DFT results

Within DFT-r2SCAN, Li2ZnO2 [P-4m2] is found to have a mean atomic volume of 9.4 Å³/atom.
Within vdW-DF-C09, HfSiC₂ [P4̄m2] (+1.5% isotropic strain within the (001) plane) is found to have a mean atomic volume of 13.4 Å³/atom.